Crystal & Space group & Functional & Remark & Result \\
\hline
CoNi3Ge2Si2 & Pm & PBEsol & - & unit-cell volume 98.89 Å³; number of formula units Z 1 \\
CaY2TiP4 & P2/m & GAM & - & unit-cell volume (Z = 1) 166.8 Å³ \\
hexagonal ScRhGa & P$\bar{6}$m2, No. 187 & r2SCAN & - & unit-cell volume 50.05 Å³; number of atoms in the cell 3; volume per atom 16.68 Å³ \\
orthorhombic HfPd & Cmcm, No. 63 & PBE & - & unit-cell volume 150.7 Å³; number of formula units Z 4 \\
Al2S2Te & I41md & LDA & - & unit-cell volume (20 atoms) 479.9 Å³ \\
orthorhombic NbMo & Cmmm, No. 65 & PBE & - & unit-cell volume 67.15 Å³; number of formula units Z 2 \\
VMo3Cu4Al4 & I4mm & PBEsol & - & unit-cell volume 328.7 Å³; number of formula units Z 2; volume per atom 13.69 Å³ \\
CrB-type YCo & - & r2SCAN & - & unit-cell volume 167.2 Å³; number of atoms in the cell 8 \\
rhombohedral sodium antimony disulfide & R3m, No. 160 & PBEsol & - & unit-cell volume (hexagonal axes, Z = 3) 273.1 Å³; volume per atom 22.76 Å³ \\
Hg4S3Te & Pmn21 & Stillinger-Weber (force field) & - & unit-cell volume 432.4 Å³; number of formula units Z 2; volume per atom 27.02 Å³ \\
tetragonal Pt$_{5}$Ag & P4/mmm, No. 123 & PBEsol & - & unit-cell volume (6 atoms) 91.57 Å³ \\
monoclinic AlGa$_{2}$N$_{3}$ & Cm, No. 8 & PBEsol & - & unit-cell volume 265.6 Å³; number of formula units Z 4 \\
Zr6GeN2Te & Pmmn & PBEsol & - & unit-cell volume (Z = 2) 341.6 Å³; volume per atom 17.08 Å³ \\
tetragonal Hf$_{2}$IrCuSn$_{2}$ & P$\bar{4}$m2, No. 115 & r2SCAN & - & unit-cell volume 122.3 Å³; number of formula units Z 1; volume per atom 20.39 Å³ \\
Ta3Cr3Ga2 & Pmm2 & PET-OMat-S (machine-learned potential) & - & unit-cell volume (8 atoms) 120.3 Å³ \\
rhombohedral Li$_{3}$VTe$_{3}$S & R3m, No. 160 & PBE & - & unit-cell volume (hexagonal axes, Z = 3) 798.5 Å³ \\
rhombohedral germanium telluride & - & PBE & - & unit-cell volume (hexagonal axes, Z = 3) 167.1 Å³ \\
monoclinic Na$_{2}$AlScTe$_{4}$ & P2/m, No. 10 & PBEsol & - & unit-cell volume 219.9 Å³; number of atoms in the cell 8; volume per atom 27.49 Å³ \\
tetragonal CuIn$_{3}$As$_{2}$Se$_{2}$ & P$\bar{4}$m2, No. 115 & r2SCAN & - & unit-cell volume 212.5 Å³; number of atoms in the cell 8; volume per atom 26.57 Å³ \\
orthorhombic carbon dioxide & Pbcn, No. 60 & rVV10 & doubtful: two programs disagree under rVV10 & unit-cell volume (12 atoms) 170.9 Å³ \\
tetragonal TiVCN & P4/mmm, No. 123 & PBEsol & - & unit-cell volume (Z = 1) 36.36 Å³; volume per atom 9.091 Å³ \\
hexagonal tungsten mononitride & P6$_{3}$/mmc, No. 194 & PBEsol & - & unit-cell volume (Z = 2) 39.69 Å³ \\
monoclinic Y$_{2}$NiSi$_{4}$O$_{12}$ & C2/m, No. 12 & PBE+U & - & unit-cell volume (38 atoms) 480.3 Å³; volume per atom 12.64 Å³ \\
orthorhombic BiMoN$_{3}$ & Pmc2$_{1}$, No. 26 & PBEsol & - & unit-cell volume 139.3 Å³; number of formula units Z 2 \\
trigonal ScZr$_{2}$OsCu$_{2}$ & P$\bar{3}$m1, No. 164 & r2SCAN & - & unit-cell volume 103.2 Å³; number of formula units Z 1 \\
cubic Pd$_{7}$Bi & Fm$\bar{3}$m, No. 225 & r2SCAN & - & unit-cell volume 511.7 Å³; number of formula units Z 4; volume per atom 15.99 Å³ \\
K3Sc2PaSe6 & C2/m & r2SCAN+rVV10 & - & unit-cell volume 647.5 Å³; number of formula units Z 2; volume per atom 26.98 Å³ \\
orthorhombic ZrTaIrSi$_{2}$ & F222, No. 22 & MACE-MPA-0 (machine-learned potential) & - & unit-cell volume 334.5 Å³; number of formula units Z 4; volume per atom 16.72 Å³ \\
C15 ZrFe2 & Fd-3m & SevenNet-0 (machine-learned potential) & - & unit-cell volume 350.3 Å³; number of atoms in the cell 24; volume per atom 14.60 Å³ \\
monoclinic Na$_{2}$MgSiO$_{4}$ & Pc, No. 7 & r2SCAN+rVV10 & - & unit-cell volume (Z = 2) 198.6 Å³ \\
trigonal MgTiTeCl$_{3}$ & P3m1, No. 156 & r2SCAN+U+rVV10 & - & unit-cell volume (Z = 2) 292.0 Å³ \\
tetragonal Ag$_{3}$Zn & I4/mmm, No. 139 & r2SCAN+rVV10 & - & unit-cell volume 129.3 Å³; number of formula units Z 2 \\